Computed values

Within r²SCAN+rVV10, non-crystalline 39.9Al₂O₃-43.4SiO₂-16.8MgO (mol%) (remark: a learned potential made the glass) is found to have a density of 2.816 g cm⁻³, a Young's modulus E of 112.213 GPa, an average cation CN of 4.345, a mean nearest-neighbour bond distance of 1.781 Å and a formation energy of -3.094 eV/atom.
Li4W2Mn3H18 (Imm2) was studied in r²SCAN, where its density equals 5.55 g cm⁻³, its decomposition energy ΔE_d (compound minus competing phases) equals 91 meV/atom, its cohesive energy equals 2.81 eV/atom and its D(E_F) equals 0.12 per eV per atom.